## Ag2PdAl3 (P3m1, No. 156)
PBEsol results
unit cell volume: 94.98 Å³
number of formula units Z: 1

## Nd2MnIr4As3 (P-4m2, No. 115)
SevenNet-l3i5 (machine-learned potential) results
remark: doubtful: it relaxed to a cell whose proportions differ from the given one's by over 8%
unit cell volume (Z = 1): 185.2 Å³
volume per atom: 18.52 Å³

## Hg2Al4Po3Te5 (Pm, No. 6)
r²SCAN+rVV10 results
unit cell volume (Z = 1): 464.4 Å³
volume per atom: 33.17 Å³

## TiNbMo14 (Cmmm, No. 65)
r2SCAN results
unit cell volume (Z = 2): 506.0 Å³

## Pd7SnPb7 (Pm, No. 6)
PBEsol results
unit cell volume: 320.0 Å³
number of atoms in the cell: 15

## AlGa5Te6 (Cm)
rVV10 results
unit cell volume: 754.6 Å³
number of formula units Z: 2

## RhCoAl2 (P4/mmm, No. 123)
RPBE results
unit cell volume (4 atoms): 51.48 Å³

## Rb2RuBr2F4 (P-1)
r2SCAN results
unit cell volume: 212.6 Å³
number of atoms in the cell: 9

## Pb2HfTiO6 (P4/mmm)
PBEsol results
unit cell volume: 130.0 Å³
number of formula units Z: 1

## W2TaMoP4 (P-6m2, No. 187)
PBE results
unit cell volume: 238.6 Å³
number of formula units Z: 2
volume per atom: 14.91 Å³

## Ca6Te2S3Se (C2)
PBEsol results
unit cell volume (Z = 2): 617.3 Å³
volume per atom: 25.72 Å³

## SrMnIrAs2 (F222)
r2SCAN results
unit cell volume (20 atoms): 405.2 Å³

## RuC3O3Br2 (C2/m)
r²SCAN+rVV10 results
unit cell volume: 680.0 Å³
number of formula units Z: 4

## NbGa2 (P6/mmm)
PBEsol results
unit cell volume: 47.33 Å³
number of formula units Z: 1
volume per atom: 15.78 Å³

## CsRh3O6 (C2/m, No. 12)
r2SCAN results
unit cell volume (20 atoms): 338.2 Å³

## CoGe2 (P42/mnm)
r2SCAN results
unit cell volume: 99.12 Å³
number of atoms in the cell: 6